{"formula": "MgFe2NbO6", "sg": "P1", "xc": "r2SCAN+U", "NN Nb–O separation [angstrom]": 1.90, "NN Fe–O separation [angstrom]": 1.93, "NN Mg–O separation [angstrom]": 2.04}